Simulation summary

Q: What does HSE give for electrons trapped by the film itself in hydrogenated amorphous silicon, with 10% H (mean over sites) (remark: this method missed its lab check in oxides; a learned potential made the glass)?
A: The vertical level above valence band (charge -1 to 0) is 1.03 eV and the vertical level below conduction band (charge -1 to 0) is 0.49 eV.

Q: What does HSE give for C incorporated on the Ti site (CTi) in glassy O0.6667Ti0.3333 (mean over sites) (remark: this method missed its lab check; a learned potential made the glass; only 2 of 6 sites gave a value)?
A: The vertical level above valence band (charge +1 to 0) is 2.44 eV and the vertical level below conduction band (charge +1 to 0) is 1.78 eV.

Task: estimate the HSE result for Re incorporated on the Al site (ReAl) in glassy O0.6Al0.4 (mean over sites) (remark: this method missed its lab check; a learned potential made the glass; often inside a band).
Answer: vertical level above valence band (charge +2 to +3) -0.66 eV, vertical level below conduction band (charge +2 to +3) 6.12 eV, vertical level above valence band (charge 0 to -1) 6.09 eV and vertical level below conduction band (charge 0 to -1) -0.59 eV

Q: What does HSE give for Mo on Si's site in amorphous Si2N2O (mean over sites) (remark: this method missed its lab check in oxides; a learned potential made the glass)?
A: The vertical level above valence band (charge 0 to -1) is 4.29 eV, the vertical level below conduction band (charge 0 to -1) is 0.40 eV, the vertical level above valence band (charge -1 to 0) is 2.16 eV and the vertical level below conduction band (charge -1 to 0) is 2.52 eV.

Task: estimate the HSE result for Ti incorporated on the Ge site (TiGe) in glassy O0.6667Ge0.3333 (mean over sites) (remark: this method missed its lab check; a learned potential made the glass).
Answer: vertical level above valence band (charge +1 to 0) 2.28 eV, vertical level below conduction band (charge +1 to 0) 2.96 eV, vertical level above valence band (charge -1 to 0) 4.36 eV and vertical level below conduction band (charge -1 to 0) 0.88 eV

Q: What does HSE give for Ta incorporated on the Si site (TaSi) in glassy N-Si (42.9 at.% Si, balance N) (mean over sites) (remark: this method missed its lab check in oxides; a learned potential made the glass)?
A: The vertical level above valence band (charge +1 to 0) is 3.29 eV, the vertical level below conduction band (charge +1 to 0) is 0.92 eV, the vertical level above valence band (charge 0 to +1) is 1.43 eV, the vertical level below conduction band (charge 0 to +1) is 2.78 eV, the vertical level above valence band (charge -1 to 0) is 1.32 eV and the vertical level below conduction band (charge -1 to 0) is 2.90 eV.

Q: What does HSE give for S incorporated on the O site (SO) in glassy O0.6Y0.4 (mean over sites) (remark: this method missed its lab check; a learned potential made the glass; only 2 of 5 sites gave a value)?
A: The vertical level above valence band (charge +1 to +2) is 0.01 eV and the vertical level below conduction band (charge +1 to +2) is 5.21 eV.

Q: What does HSE give for an interstitial Ti atom (Ti_{i}) in glassy O0.6667Zr0.3333 (mean over sites) (remark: this method missed its lab check; a learned potential made the glass)?
A: The vertical level above valence band (charge +4 to +3) is 3.89 eV, the vertical level below conduction band (charge +4 to +3) is 1.32 eV, the vertical level above valence band (charge +3 to +4) is 1.58 eV, the vertical level below conduction band (charge +3 to +4) is 3.62 eV, the vertical level above valence band (charge +2 to +3) is 2.73 eV and the vertical level below conduction band (charge +2 to +3) is 2.48 eV.

Task: estimate the HSE result for interstitial Al (Al_{i}) in glassy Al0.4286O0.4286N0.1429 (mean over sites) (remark: this method missed its lab check in oxides; a learned potential made the glass; only 1 of 6 sites gave a value).
Answer: vertical level above valence band (charge +3 to +2) 3.31 eV and vertical level below conduction band (charge +3 to +2) 0.65 eV

Q: What does HSE give for Sn incorporated on the Si site (SnSi) in glassy O0.4545Si0.3636N0.1818 (mean over sites) (remark: this method missed its lab check in oxides; a learned potential made the glass; HSE06 spreads holes too much in silica; only 1 of 6 sites gave a value)?
A: The vertical level above valence band (charge +1 to 0) is 1.00 eV and the vertical level below conduction band (charge +1 to 0) is 4.61 eV.

Q: What does HSE give for In incorporated on the Ta site (InTa) in glassy O0.7143Ta0.2857 (mean over sites) (remark: this method missed its lab check; a learned potential made the glass; often inside a band)?
A: The vertical level above valence band (charge -3 to -4) is 5.15 eV and the vertical level below conduction band (charge -3 to -4) is -0.25 eV.

Q: What does HSE give for holes trapped by the film itself in glassy Se0.6As0.4 (mean over sites) (remark: this method missed its lab check; a learned potential made the glass)?
A: The vertical level above valence band (charge +2 to +1) is 1.11 eV, the vertical level below conduction band (charge +2 to +1) is 0.81 eV, the vertical level above valence band (charge +1 to 0) is 0.68 eV and the vertical level below conduction band (charge +1 to 0) is 1.22 eV.

Task: estimate the HSE result for Al incorporated on the La site (AlLa) in glassy O0.6364La0.1818Si0.1818 (mean over sites) (remark: this method missed its lab check; a learned potential made the glass).
Answer: vertical level above valence band (charge +1 to 0) 3.21 eV and vertical level below conduction band (charge +1 to 0) 2.62 eV